According to r2SCAN+rVV10, NaGdCl4 in P-1 has a stiffness coefficient c24 of 0.1 GPa, a stiffness coefficient c25 of -0.5 GPa, a stiffness coefficient c26 of -3.7 GPa, a stiffness coefficient c34 of -1.5 GPa, a stiffness coefficient c35 of -2.1 GPa and a stiffness coefficient c36 of -0.1 GPa.
According to r²SCAN, Ca3Pt7Si2 in R-3m has a stiffness coefficient c11 of 235 GPa, a stiffness coefficient c12 of 85.1 GPa, a stiffness coefficient c13 of 98.2 GPa, a stiffness coefficient c33 of 261 GPa, a stiffness coefficient c44 of 48.9 GPa and a stiffness coefficient c14 of 14.9 GPa.